Simulation summary

We ran DFT (r2SCAN) on CaIn6Ni4 [I-42m, tetragonal] and found that its average Bader volume of Ca is 14.4 Å³, its average Bader volume of Ni is 15.2 Å³ and its average Bader volume of In is 22.7 Å³.